First-principles data

| Formula | Space group | Case | Method | Remark | Result |
|---|---|---|---|---|---|
| cubic HfMnIrSn intermetallic | F4̄3m | - | MVS | - | directional harmonic mean hole mass ⟨1/m_h*⟩⁻¹ 0.259 m0 |
| Mg3SSeTe | Imm2 | - | r²SCAN | doubtful | directional harmonic mean hole mass ⟨1/m_h*⟩⁻¹ 0.729 m0 |
| monoclinic AcLuO₂Se | C2/m | - | r²SCAN | - | directional harmonic mean hole mass ⟨1/m_h*⟩⁻¹ 1.157 m0; maximum zone-centre phonon frequency ω_max of the modelled cell 511.6 cm^-1; excess enthalpy over a mechanical mixture of P3̄m1 Ac₂O₂Se and P3̄m1 Lu₂O₂Se 73.84 meV/atom |
| monoclinic Sr₂MnWO₆ (strontium manganese tungsten oxide) | P2₁/c | +2.4% biaxial strain parallel to (100), zero out-of-plane strain | GGA-PBEsol | not the ground state; doubtful | directional harmonic mean hole mass ⟨1/m_h*⟩⁻¹ 0.697 m0 |